First-principles data

Tin on the sulfur site (Sn$_{S}$) in tungstenite (tungsten disulfide) (P6$_3$/mmc, No. 194) (in the growth environment that most promotes this defect) was studied in r2SCAN+rVV10 with HSE06 band edges, where its E$_{form}$ at the VBM (q = +2) equals 2.56 eV, its E$_{form}$ at the VBM (q = +1) equals 2.32 eV, its E$_{form}$ at the VBM (q = 0) equals 2.38 eV, its E$_{form}$ at the VBM (q = -1) equals 3.03 eV and its E$_{form}$ at the VBM (q = -2) equals 4.16 eV.

Within r2SCAN, Hf$_{36}$Al$_4$Si$_{16}$O (Cm, No. 8) (NSP calculation) is found to have a ΔE$_f$ of -0.77 eV/atom.

An aluminum antisite on the antimony site (Al$_{Sb}$) in BaAl$_2$Sb$_2$O$_7$ (R32, No. 155) (in the growth environment that most promotes this defect) was studied in r2SCAN with HSE06 band edges (remark: further charges may be stable), where its defect formation energy E^f for a mid-gap Fermi level equals 1.63 eV.

tetragonal BaTe$_3$(100) grown on trigonal Mg$_4$Ta$_2$O$_9$(0001) was studied in r2SCAN+rVV10 with HSE06 band edges, where its valence band lineup (film measured from the substrate) equals 0.912 eV and its conduction band lineup (film measured from the substrate) equals -3.59 eV.

Within r2SCAN with HSE06 band edges, fluorine on the sulfur site (F$_{S}$) in CaB$_4$S$_7$ (Pmn2$_1$, No. 31) (4b site (0.12, 0.33, 0.47)) is found to have a (+1/0) defect level above the top of the valence band of 2.79 eV, a (+1/0) defect level below the bottom of the conduction band of 0.98 eV, a (0/-1) defect level above the top of the valence band of 3.01 eV and a (0/-1) defect level below the bottom of the conduction band of 0.76 eV.

Within BEEF-vdW, Zn substituting for Cd (site 2 of 6) in CdO (P3m1) (1 in 24) is found to have a calculated gap between the highest occupied and lowest unoccupied levels of 0.000 eV.

Tl4PbTe3 (I4/mcm) was studied in HSE06, where its ΔE$_f$ equals -0.38 eV/atom.

Within r2SCAN, NaBaHgBi (F$\bar{4}$3m, No. 216) is found to have a hole effective mass (harmonic mean over directions) of 1.317 m₀.

Within r2SCAN+rVV10, RbLiPuTe3 (Cmcm) is found to have a main component V$_{zz}$ of the EFG tensor at Rb of 0.61 ×10²¹ V/m², a rubidium electric field gradient (EFG) asymmetry parameter of 0.14, a modulus of the rubidium nuclear quadrupole coupling e²Qq/h of 1.98 MHz, a highest ν$_{NQR}$(Rb) of 0.992 MHz, a main component V$_{zz}$ of the EFG tensor at Li of -0.043 ×10²¹ V/m² and a lithium electric field gradient (EFG) asymmetry parameter of 0.69.

CdZnTeSe (Cc) was studied in r2SCAN, where its refractive index for light polarized at θ = 38° from z and φ = 180° from x equals 2.658, its refractive index n$_b$ (E ∥ b) equals 2.684 and its refractive index for light polarized at θ = 52° from z and φ = 0° from x equals 2.693.

Within r2SCAN+rVV10 with HSE06 band edges, a potassium interstitial (K$_{i}$) in antifluorite potassium hexachloroplatinate (remark: further charges may be stable) is found to have a (+1/0) defect level above the top of the valence band of 2.21 eV and a (+1/0) defect level below the bottom of the conduction band of 0.86 eV.

RbCuGe$_2$ (P4$_2$/mmc, No. 131) was studied in MACE-MPA-0 (machine-learned potential), where its ΔE$_f$ equals 0.53 eV/atom.